Computed values

Task: estimate the r²SCAN+rVV10 result for ZnN4H8Cl2 (space group C2/m).
Answer: maximum phonon wavenumber 3464 1/cm, maximum longitudinal phonon frequency at the Gamma point 3464 1/cm, mean vibrational frequency 1162 1/cm, TD derived from the average phonon frequency 2229 K, max. phononic bandgap width 1687 1/cm and ZPE 216.1 meV atom⁻¹

Q: What does r2SCAN give for the lanthanum oxide La2O (space group P4/mmm)?
A: The maximum phonon wavenumber is 313 1/cm, the mean vibrational frequency is 146 1/cm, the TD derived from the average phonon frequency is 281 K, the max. phononic bandgap width is 98 1/cm, the ZPE is 27.2 meV atom⁻¹ and the specific heat at constant volume at 298 K is 0.241 kJ/(kg K).

Task: estimate the r2SCAN result for GeSiON2 (space group P21).
Answer: maximum phonon wavenumber 1119 1/cm, maximum longitudinal phonon frequency at the Gamma point 1119 1/cm, mean vibrational frequency 536 1/cm, TD derived from the average phonon frequency 1028 K, max. phononic bandgap width 175 1/cm and ZPE 99.7 meV atom⁻¹

Task: estimate the r2SCAN result for Cu2O(SeO3) (space group P213).
Answer: maximum phonon wavenumber 800 1/cm, maximum longitudinal phonon frequency at the Gamma point 800 1/cm, mean vibrational frequency 339 1/cm, TD derived from the average phonon frequency 651 K, max. phononic bandgap width 96 1/cm and ZPE 63.1 meV atom⁻¹

Task: estimate the r2SCAN result for B20 PtAl (space group P213).
Answer: maximum phonon wavenumber 375 1/cm, mean vibrational frequency 200 1/cm, TD derived from the average phonon frequency 384 K, max. phononic bandgap width 105 1/cm, ZPE 37.2 meV atom⁻¹ and specific heat at constant volume at 298 K 0.205 kJ/(kg K)

Task: estimate the r²SCAN+rVV10 result for the scandium indium sulfide ScInS3 (space group P21/m).
Answer: maximum phonon wavenumber 416 1/cm, maximum longitudinal phonon frequency at the Gamma point 416 1/cm, mean vibrational frequency 206 1/cm, TD derived from the average phonon frequency 395 K, max. phononic bandgap width 0 1/cm and ZPE 38.3 meV atom⁻¹

Q: What does r2SCAN give for SnNb2O6 (space group C2/c)?
A: The maximum phonon wavenumber is 912 1/cm, the maximum longitudinal phonon frequency at the Gamma point is 902 1/cm, the mean vibrational frequency is 346 1/cm, the TD derived from the average phonon frequency is 664 K, the max. phononic bandgap width is 0 1/cm and the ZPE is 64.4 meV atom⁻¹.

Task: estimate the r²SCAN+U result for Ce(HCO2)3 (space group R3m).
Answer: maximum phonon wavenumber 3030 1/cm, mean vibrational frequency 820 1/cm, TD derived from the average phonon frequency 1572 K, max. phononic bandgap width 1332 1/cm, ZPE 152.4 meV atom⁻¹ and specific heat at constant volume at 298 K 0.644 kJ/(kg K)

Q: What does r²SCAN+U give for the tantalum vanadium oxide TaVO4 (space group P2/c)?
A: The maximum phonon wavenumber is 839 1/cm, the mean vibrational frequency is 386 1/cm, the TD derived from the average phonon frequency is 740 K, the max. phononic bandgap width is 0 1/cm, the ZPE is 71.7 meV atom⁻¹ and the specific heat at constant volume at 298 K is 0.375 kJ/(kg K).

Q: What does r²SCAN+rVV10 give for the barium telluride BaTe3 (space group P-421m)?
A: The maximum phonon wavenumber is 167 1/cm, the maximum longitudinal phonon frequency at the Gamma point is 167 1/cm, the mean vibrational frequency is 85 1/cm, the TD derived from the average phonon frequency is 163 K, the max. phononic bandgap width is 30 1/cm and the ZPE is 15.8 meV atom⁻¹.

Q: What does r2SCAN give for monoclinic Nb6C5 (space group C2/m)?
A: The maximum phonon wavenumber is 696 1/cm, the mean vibrational frequency is 383 1/cm, the TD derived from the average phonon frequency is 735 K, the max. phononic bandgap width is 217 1/cm, the ZPE is 71.2 meV atom⁻¹ and the specific heat at constant volume at 298 K is 0.328 kJ/(kg K).